DFT results

monoclinic indium gallium selenide (InGa5Se6) (Cm) by r2SCAN+D3(BJ) -> average distance from Ga to its 4 nearest neighbors 2.463 angstrom, average distance from In to its 4 nearest neighbors 2.640 angstrom
monoclinic aluminum gallium titanium oxide (Al3GaTiO8) (Cm) by DFT-HSE06 -> average distance from Ga to its 4 nearest neighbors 1.952 angstrom, average distance from Al to its 4 nearest neighbors 1.812 angstrom